Simulation summary

Formula & Space group & Theory & Wire-grid extinction ratio (ER) at λ = 365 nm [dB] & Optical transmission through the wire-grid polarizer (WGP) at 365 nm [%] \\
\hline
AlWO$_4$ & C2/m, #12 & Meep, on r2SCAN+U with the gap of HSE06 & 1.3 & 95 \\
MgHf$_3$N$_4$ & Pm-3m, #221 & Meep, on r2SCAN & 1.1 & 92 \\
ScZrRu$_2$ & Fm-3m, #225 & Meep, on r2SCAN & 53.7 & 59 \\
WC-type HfS & P-6m2 & Meep, on r2SCAN & 29.8 & 65 \\
LaAg$_8$Al$_4$ & I4/mmm, #139 & Meep, on r2SCAN & 23.1 & 65 \\